CdZnO2 (P3m1)
functional: PBEsol
cell volume V (12 atoms): 165.8 Å³
volume per atom: 13.81 Å³

Nb2S3Te (P3m1)
functional: PBE+D3(BJ)
cell volume V: 121.1 Å³
number of atoms in the cell: 6